Calculations on Rh3Te4 (C2/m) with r2SCAN+rVV10 yield a volume of 21.9 Å^3/atom. Calculations on YGaN2 (P3m1) with GGA-PBE yield a computed lowest direct bandgap of 1.169 eV. Calculations on ZnPb₂TeO₆ (No. 148) with r2SCAN meta-GGA yield a density of 9.07 g/cm3, an energy relative to competing phases of 33 meV atom⁻¹ and a cohesive energy of 3.94 eV/atom. With HSE06, on r2SCAN+rVV10's cells, we obtain for Pb₂TeCl₂ (No. 164) a HSE06 Eg(ε∥ = +1%) − Eg(ε∥ = 0) of -118 meV.